PdAu2Zn2 [R-3m] / PET-OMat-S (machine-learned potential) / unit cell volume (hexagonal axes): 239.4 Å³ / number of atoms in the cell: 15 / volume per atom: 15.96 Å³
GeC3 [P-4m2] / PET-OMat-S (machine-learned potential) / unit cell volume (Z = 1): 34.90 Å³
NiSi [Pmmn] / PBE / unit cell volume: 46.60 Å³ / number of formula units Z: 2
SrTiO3 [R3m] / PBEsol / unit cell volume (hexagonal axes): 178.0 Å³ / number of atoms in the cell: 15
Rb3AlAs2 [Ibam] / r²SCAN+rVV10 / unit-cell volume (24 atoms): 805.4 Å³
dyscrasite (Ag3Sb) [Pmm2] / PET-OMAD-S (machine-learned potential) / volume of the unit cell: 75.43 Å³ / number of atoms in the cell: 4 / volume per atom: 18.86 Å³
NaBe2(BO3)F2 [C2] / r2SCAN / unit-cell volume (Z = 2): 182.0 Å³ / volume per atom: 10.11 Å³
Y3Co6Sb5 [Pmmn] / PBE / unit cell volume (Z = 2): 521.6 Å³